Computed values

Formula & Space group & Functional & Remark & Result \\
\hline
Zr6AuBi2 & P-62m, no. 189 & r2SCAN & - & magnetic moment 0.00 μB/formula unit \\
Na2PaSe3 & C2/m, no. 12 & r²SCAN+rVV10 & - & total spin moment 0.00 μB per formula unit \\
HfSnS2 & P63/mmc, no. 194 & r²SCAN+rVV10 & the magnetic order is undecided & total magnetic moment per formula unit 0.65 μB \\
TaV2Se4S2 & P3m1, no. 156 & r²SCAN+rVV10 & - & net moment per formula unit 0.70 μB \\
Mn6AlGaN2 & Fm-3m & rMS-RPBEl & another spin order may be lower & net moment per formula unit 18.16 μB \\
LiBC & P63/mmc & r²SCAN+rVV10 & - & total spin moment 0.00 μB/formula unit \\
Sc2Mg12N3 & R-3m, no. 166 & PBEsol & - & net magnetic moment 0.00 μB/formula unit \\
CsZr8W60Bi8 & Cmmm, no. 65 & r²SCAN+rVV10 & - & net moment per formula unit 0.00 μB \\
Sc4Mg5Co2 & P2/m & r2SCAN & - & magnetic moment 0.00 μB/formula unit \\
PoTe & P3221, no. 154 & r²SCAN+rVV10 & - & total spin moment 0.00 μB/formula unit \\
Hf7As4 & C2/m & r2SCAN & - & magnetic moment 0.56 μB/formula unit \\
La3ScGe3 & R3c & r2SCAN & - & net moment 0.00 μB per formula unit \\
MgAs2P2 & P21/c, no. 14 & r2SCAN & - & magnetic moment per formula unit 0.00 μB \\
Sc10ZrO2N10 & C2/m, no. 12 & r2SCAN & - & net magnetic moment 0.00 μB per formula unit \\
CrMoBr2Cl4 & Fdd2, no. 43 & r²SCAN+U+rVV10 & - & magnetic moment 6.0 μB/formula unit \\
K2ZrO3 & Cmcm & r2SCAN & - & net moment per formula unit 0.00 μB \\